## SrMg2P2 (P-3m1)
r²SCAN results
density: 2.840 g/cm³
mean distance to the nearest neighbour: 2.704 Å
lattice constant a: 4.294 Å
lattice constant c: 7.256 Å
mean distance from P to its 4 nearest neighbours: 2.603 Å

## zinc-blende GaP (F-43m), Cd on Ga's site next to Cd on Ga's site
HSE06 results
transition level above valence band (-1/-2): 0.59 eV
transition level below conduction band (-1/-2): 1.65 eV